Computed values

As measured, NaBC4N4 (Fd-3m) has a density of 1.15 g/cm³ (cubic, single crystal, calculated from X-ray cell). According to r2SCAN, cubic sodium tetracyanoborate in Fd-3m has a ρ of 1.12 g/cm³, a decomposition energy ΔE_d (compound minus competing phases) of 437 meV atom⁻¹ and an E_coh per atom of 5.68 eV/atom.